Simulation summary

HgBeTe2 in I-42d by r2SCAN + SOC -> undoped conductivity over relaxation time (a, 600 K) 7.1e-05 ×10¹⁸ per Ω m s, undoped conductivity over relaxation time (a, 900 K) 0.0070 ×10¹⁸ per Ω m s, undoped conductivity over relaxation time (c, 600 K) 3.2e-05 ×10¹⁸ per Ω m s, undoped conductivity over relaxation time (c, 900 K) 0.0032 ×10¹⁸ per Ω m s
BaSrMgP2 in Cmc21 by r2SCAN + SOC -> undoped conductivity over relaxation time (a, 900 K) 0.0014 ×10¹⁸ per Ω m s, undoped conductivity over relaxation time (b, 900 K) 0.00040 ×10¹⁸ per Ω m s, undoped conductivity over relaxation time (c, 900 K) 0.00052 ×10¹⁸ per Ω m s
LiAs (lithium monoarsenide) in P2_1/c by r2SCAN + SOC (remark: The undoped crystal's own electrons and holes change the coefficient by 10 μV/K or more up to 10¹⁹ per cm³ at 900 K, and the second set's often at heavier doping and lower temperature too. Those values hang on the gap, and on giving electrons and holes the same relaxation time. r2SCAN usually makes a gap too narrow. HSE06 gives these bands a gap of 0.98 eV) -> undoped conductivity over relaxation time (best conducting, 600 K) 0.010 ×10¹⁸ per Ω m s, undoped conductivity over relaxation time (best conducting, 900 K) 0.18 ×10¹⁸ per Ω m s, undoped conductivity over relaxation time (second, 600 K) 0.0090 ×10¹⁸ per Ω m s, undoped conductivity over relaxation time (second, 900 K) 0.16 ×10¹⁸ per Ω m s, undoped conductivity over relaxation time (third, 600 K) 0.0035 ×10¹⁸ per Ω m s, undoped conductivity over relaxation time (third, 900 K) 0.071 ×10¹⁸ per Ω m s
Be2Si2As3P in C2 by r2SCAN + SOC -> undoped conductivity over relaxation time (best conducting, 600 K) 6.4e-05 ×10¹⁸ per Ω m s, undoped conductivity over relaxation time (best conducting, 900 K) 0.0061 ×10¹⁸ per Ω m s, undoped conductivity over relaxation time (second, 600 K) 4.5e-05 ×10¹⁸ per Ω m s, undoped conductivity over relaxation time (second, 900 K) 0.0049 ×10¹⁸ per Ω m s, undoped conductivity over relaxation time (third, 600 K) 4.4e-05 ×10¹⁸ per Ω m s, undoped conductivity over relaxation time (third, 900 K) 0.0048 ×10¹⁸ per Ω m s